Calculations on SrPd in P63/mmc with r2SCAN meta-GGA yield an energy above the hull (EAH) of 16 meV/atom, a cohesive energy of 3.54 eV/atom, a Fermi-level density of states of 0.41 per eV per atom, a γ_bare of 1.96 mJ/(mol K²) and a mass density of 5.74 g/cm³. With r2SCAN meta-GGA, we obtain for Y3Ni4Ga2 in C2/m an energy above the hull (EAH) of 9 meV/atom, a cohesive energy of 4.63 eV/atom, a Fermi-level density of states of 0.59 per eV per atom, a γ_bare of 12.42 mJ/(mol K²) and a mass density of 6.70 g/cm³.